DFT results

BaSn2O4H2(001) slab [P2_1/m], outermost layer Sn, subsurface Sn and H by r²SCAN+rVV10 → cleavage energy per unit area 34.8 meV/Å^2, mean tensile surface stress (τ11 + τ22)/2 0.2 N/m